Simulation summary

When K2AgBaBr5 in Cmc21 is calculated with r2SCAN+rVV10, the mean K Bader volume is 22.4 Å^3, the mean Ag Bader volume is 23.9 Å^3, the mean Ba Bader volume is 27.6 Å^3 and the mean Br Bader volume is 40.8 Å^3.